{"formula": "tetragonal AgSb3Te4", "sg": "I4/mmm, #139", "xc": "r²SCAN+rVV10", "energy above hull [meV/atom]": 78, "cohesive energy [eV/atom]": 2.73, "states at Fermi level [per eV per atom]": 0.50, "unenhanced Sommerfeld coefficient [mJ/(mol K²)]": 9.44, "density [g/cm³]": 6.96, "formation energy with spin-orbit coupling [eV/atom]": -0.027}
{"formula": "cubic intermetallic TiTaNbPd", "sg": "F-43m, #216", "xc": "r2SCAN", "energy above hull [meV/atom]": 103, "cohesive energy [eV/atom]": 5.98, "states at Fermi level [per eV per atom]": 0.48, "unenhanced Sommerfeld coefficient [mJ/(mol K²)]": 4.48, "density [g/cm³]": 10.76, "formation energy with spin-orbit coupling [eV/atom]": -0.185}
{"formula": "CaAg3In2", "sg": "Cmcm", "xc": "r2SCAN", "energy above hull [meV/atom]": 111, "cohesive energy [eV/atom]": 2.77, "states at Fermi level [per eV per atom]": 0.46, "unenhanced Sommerfeld coefficient [mJ/(mol K²)]": 6.54, "density [g/cm³]": 7.13}
{"formula": "PaUSbN2", "sg": "I4mm", "xc": "r2SCAN", "energy above hull [meV/atom]": 0.0, "cohesive energy [eV/atom]": 6.41, "states at Fermi level [per eV per atom]": 0.12, "unenhanced Sommerfeld coefficient [mJ/(mol K²)]": 1.45, "density [g/cm³]": 10.67, "formation energy with spin-orbit coupling [eV/atom]": -1.646}